## RbErZnO3 [P63/mmc]
HSE results
remark: 4f levels left out
computed E_g: 4.26 eV